[rVV10] CHF3 in P63, at 3 GPa (remark: doubtful): hole mass (harmonic mean over directions) = 6.217 m_e
[mTASK] AuScSr2O6 in Fm-3m, No. 225 (remark: doubtful): hole mass (harmonic mean over directions) = 2.264 m_e
[r²SCAN] SnCa4GeP4 in Cm, No. 8: hole mass (harmonic mean over directions) = 0.319 m_e, highest zone-centre vibration of the computed cell = 324.2 cm⁻¹
[rev-vdW-DF2] In2S5 in C2/m, No. 12 (remark: doubtful): hole mass (harmonic mean over directions) = 1.195 m_e
[PBEsol] Ga2Al2CdZnO8 in C2/m, No. 12 (remark: doubtful): hole mass (harmonic mean over directions) = 1.472 m_e
[HSE06] SnZnLi2S2Se2 in C2, No. 5: hole mass (harmonic mean over directions) = 0.565 m_e